Calculated properties

compound  symmetry  method  result
tetragonal MgNb2Si  P4_2/mmc  r2SCAN  conventional cell volume (8 atoms) 133.4 Å³
tetragonal LaNaOSe  P4/nmm  SevenNet-l3i5 (machine-learned potential)  conventional cell volume (Z = 2) 171.2 Å³; volume per atom 21.40 Å³
orthorhombic Sc3GaN4  Cmmm  SevenNet-l3i5 (machine-learned potential)  cell volume V (16 atoms) 179.5 Å³
rhombohedral ErOCl  R-3m  r²SCAN+rVV10  volume of the unit cell (hexagonal axes, 18 atoms) 332.5 Å³
monoclinic RbTaSBr4  C2  LDA  volume of the conventional unit cell (14 atoms) 392.2 Å³
hexagonal PdAuO2  P6_3/mmc  PBEsol  unit cell volume (8 atoms) 112.8 Å³
tetragonal MgMoO4  P-42_1m  r2SCAN  unit-cell volume (Z = 2) 131.2 Å³
cubic FeAl12  Im-3  r2SCAN  cell volume V 409.5 Å³; number of formula units Z 2
CsCl-type LaZn  -  r2SCAN  volume of the unit cell 52.90 Å³; number of atoms in the cell 2
L12 LaPd3  Pm-3m  rev-vdW-DF2  unit-cell volume 75.43 Å³; number of atoms in the cell 4
IrBi3  Pnma  r2SCAN  volume of the unit cell 462.6 Å³; number of atoms in the cell 16
trigonal Al3B3As4Sb2  P3m1  r2SCAN  unit-cell volume (Z = 1) 240.0 Å³
CaZr2O2N2  Pnma  rev-vdW-DF2  conventional cell volume 358.7 Å³; number of atoms in the cell 28
orthorhombic CSi4  Imm2  PET-OMat-S (machine-learned potential)  cell volume V (Z = 4) 314.6 Å³; volume per atom 15.73 Å³
Sr5Pb3F  I4/mcm  r2SCAN  unit-cell volume 1216 Å³; number of formula units Z 4
trigonal ScHfSnN  P-3m1  r²SCAN+SOC  unit-cell volume 133.7 Å³; number of formula units Z 2